Computed values

formula; space group; functional; result
triclinic C26H24N6O8; P-1; r2SCAN+rVV10; "average Bader charge of C 0.29 e; average Bader charge of H 0.17 e; average Bader charge of O -0.89 e; average Bader charge of N -0.75 e"
hexagonal AgSrSi; P-6m2; r²SCAN; "average Bader charge of Sr 1.42 e; average Bader charge of Ag -0.73 e; average Bader charge of Si -0.69 e"
monoclinic C5H7N3S; P21/c; r2SCAN+rVV10; "average Bader charge of C 0.62 e; average Bader charge of H 0.12 e; average Bader charge of N -1.37 e; average Bader charge of S 0.16 e"
monoclinic AlTiPt2; C2/m; r²SCAN; "average Bader charge of Pt -1.78 e; average Bader charge of Ti 1.46 e; average Bader charge of Al 2.10 e"
tetragonal bismuthyl chloride; -; r2SCAN+rVV10; "average Bader charge of Bi 1.94 e; average Bader charge of O -1.24 e; average Bader charge of Cl -0.70 e"
VRh5Zn2; I4/mmm; r²SCAN; "average Bader charge of V 1.31 e; average Bader charge of Rh -0.41 e; average Bader charge of Zn 0.38 e"
tetragonal ThAsS; P4/nmm; r²SCAN; "average Bader charge of Th 2.09 e; average Bader charge of As -0.75 e; average Bader charge of S -1.34 e"
Ba2AgZn; P4/mmm; r²SCAN; "average Bader charge of Ba 1.09 e; average Bader charge of Ag -1.13 e; average Bader charge of Zn -1.04 e"